DFT results

1. tetragonal AgAl<sub>4</sub>Pt<sub>2</sub>Rh (space group No. 99): PBEsol+DMFT largest persistent d-electron local moment in the paramagnet 0.060 μB, largest instantaneous d-shell moment m<sub>inst</sub> 1.089 μB, mass enhancement m*/m 1.033
2. Hf4Ti3C3N4 (space group R3m), Mn substituting for Ti (site 2 of 3), 16.7% Mn: PBEsol+DMFT largest persistent d-electron local moment in the paramagnet 4.535 μB, largest instantaneous d-shell moment m<sub>inst</sub> 4.583 μB
3. Hf2NbS3Te3 (space group P3m1): PBEsol+DMFT largest persistent d-electron local moment in the paramagnet 0.323 μB, largest instantaneous d-shell moment m<sub>inst</sub> 1.754 μB, mass enhancement m*/m 1.153
4. rhombohedral Co<sub>3</sub>FeSc<sub>2</sub> (space group No. 166), under biaxial strain of +1.6% in the (0001) plane, other dimensions fixed: PBEsol+DMFT largest persistent d-electron local moment in the paramagnet 1.365 μB, largest instantaneous d-shell moment m<sub>inst</sub> 2.135 μB, mass enhancement m*/m 2.325
5. monoclinic Nb<sub>2</sub>S<sub>5</sub> (space group No. 12): PBEsol+DMFT largest persistent d-electron local moment in the paramagnet 0.000 μB, largest instantaneous d-shell moment m<sub>inst</sub> 1.657 μB
6. Ir5CoAl4 (space group P4/mmm), at 5 GPa: PBEsol+DMFT largest persistent d-electron local moment in the paramagnet 1.788 μB, largest instantaneous d-shell moment m<sub>inst</sub> 1.996 μB
7. Sc2MoGa5 (space group I4mm): PBEsol+DMFT largest persistent d-electron local moment in the paramagnet 0.110 μB, largest instantaneous d-shell moment m<sub>inst</sub> 1.769 μB, mass enhancement m*/m 1.041
8. monoclinic FeGaO<sub>4</sub> (space group No. 14), lattice fixed to that of RuGaO<sub>4</sub>: PBEsol+DMFT largest persistent d-electron local moment in the paramagnet 2.982 μB, largest instantaneous d-shell moment m<sub>inst</sub> 3.233 μB
9. tetragonal NiReSn (space group No. 129): PBEsol+DMFT largest persistent d-electron local moment in the paramagnet 0.058 μB, largest instantaneous d-shell moment m<sub>inst</sub> 1.020 μB, mass enhancement m*/m 1.080
10. Ti3Te4 (space group C2/m), on the lattice of Ga3Te4: PBEsol+DMFT largest persistent d-electron local moment in the paramagnet 1.473 μB, largest instantaneous d-shell moment m<sub>inst</sub> 1.940 μB, mass enhancement m*/m 2.347
11. orthorhombic Co<sub>4</sub>Ni (space group No. 71), -1.6% equibiaxial strain in (100): PBEsol+DMFT largest persistent d-electron local moment in the paramagnet 0.828 μB, largest instantaneous d-shell moment m<sub>inst</sub> 1.627 μB, mass enhancement m*/m 2.227
12. calcium titanate-type magnesium aluminium oxide, Mo<sub>Al</sub>, 1/12 substitution: PBEsol+DMFT largest persistent d-electron local moment in the paramagnet 2.754 μB, largest instantaneous d-shell moment m<sub>inst</sub> 2.919 μB
13. cubic Na<sub>2</sub>Rh (space group No. 225): PBEsol+DMFT largest persistent d-electron local moment in the paramagnet 0.898 μB, largest instantaneous d-shell moment m<sub>inst</sub> 1.041 μB, mass enhancement m*/m 7.815
14. rhombohedral CaCrH<sub>6</sub> (space group No. 148): PBEsol+DMFT largest persistent d-electron local moment in the paramagnet 3.084 μB, largest instantaneous d-shell moment m<sub>inst</sub> 3.311 μB
15. tetragonal Al<sub>2</sub>AuCo<sub>2</sub>IrMn<sub>2</sub> (space group No. 115): PBEsol+DMFT largest persistent d-electron local moment in the paramagnet 3.640 μB, largest instantaneous d-shell moment m<sub>inst</sub> 3.781 μB
16. cubic PtSiTi (space group No. 216), -0.5% equibiaxial strain in (001): PBEsol+DMFT largest persistent d-electron local moment in the paramagnet 0.000 μB, largest instantaneous d-shell moment m<sub>inst</sub> 1.574 μB
17. tetragonal Te<sub>4</sub>V<sub>5</sub> (space group No. 87), [001], [110] shear strain component = +1.5%: PBEsol+DMFT largest persistent d-electron local moment in the paramagnet 0.518 μB, largest instantaneous d-shell moment m<sub>inst</sub> 1.942 μB, mass enhancement m*/m 1.715
18. rhombohedral PS<sub>2</sub>Ti<sub>2</sub> (space group No. 166), 2D form, 1-layer slab: PBEsol+DMFT largest persistent d-electron local moment in the paramagnet 0.076 μB, largest instantaneous d-shell moment m<sub>inst</sub> 1.529 μB, mass enhancement m*/m 1.132
19. manganese aluminium boride MAB phase: PBEsol+DMFT largest persistent d-electron local moment in the paramagnet 0.489 μB, largest instantaneous d-shell moment m<sub>inst</sub> 1.874 μB, mass enhancement m*/m 1.647
20. tetragonal Si<sub>2</sub>Ti<sub>2</sub>W (space group No. 127): PBEsol+DMFT largest persistent d-electron local moment in the paramagnet 0.083 μB, largest instantaneous d-shell moment m<sub>inst</sub> 1.609 μB, mass enhancement m*/m 1.081
21. trigonal C<sub>8</sub>Ge<sub>7</sub>Nb (space group No. 156): PBEsol+DMFT largest persistent d-electron local moment in the paramagnet 0.156 μB, largest instantaneous d-shell moment m<sub>inst</sub> 1.628 μB, mass enhancement m*/m 1.081
22. FeCo4Ni8 (space group C2/m): PBEsol+DMFT largest persistent d-electron local moment in the paramagnet 2.306 μB, largest instantaneous d-shell moment m<sub>inst</sub> 2.623 μB
23. tetragonal Al<sub>3</sub>Co<sub>3</sub>NbTa (space group No. 99): PBEsol+DMFT largest persistent d-electron local moment in the paramagnet 0.348 μB, largest instantaneous d-shell moment m<sub>inst</sub> 1.744 μB
24. tetragonal GaRh<sub>2</sub>Ta (space group No. 123): PBEsol+DMFT largest persistent d-electron local moment in the paramagnet 0.025 μB, largest instantaneous d-shell moment m<sub>inst</sub> 1.210 μB, mass enhancement m*/m 1.046